We ran the study of doping limits (r²SCAN, against HSE06's band edges) on LiSrP (P6_3/mmc) and found that its n-type doping limit below the conduction-band bottom is 0.04 eV, its p-type doping limit above the valence-band top is -0.43 eV and its lower doping limit is -0.43 eV.